First-principles data

According to r²SCAN and r²SCAN+rVV10, orthorhombic silicon diselenide in Ibam has a highest polar LO phonon frequency of 475 1/cm.
According to r²SCAN, monoclinic Li2UV2Se6 in C2/m has an energy above the convex hull of 0.0 meV/atom, a cohesive energy of 4.31 eV atom⁻¹ and a D_calc of 5.73 g cm⁻³.
At the r²SCAN+U level, monoclinic Na2SrMnV2O8 in P21/c shows a bulk/shear modulus ratio of 1.95, a longitudinal wave velocity of 5.68 km s⁻¹, a transverse acoustic velocity of 3.13 km s⁻¹, an average sound velocity of 3.49 km s⁻¹, a θD of 441 K and a κph,min of 1.2 W/(m K).
According to HSE06+SOC, electrons as charge carriers in orthorhombic silver phosphate in Pmn21 has a Seebeck coefficient α for a doping density of 1e+18/cm³ at 900 K of -530 μV K⁻¹, a Seebeck coefficient α for a doping density of 1e+19/cm³ at 900 K of -334 μV K⁻¹ and a Seebeck coefficient α for a doping density of 1e+20/cm³ at 900 K of -153 μV K⁻¹.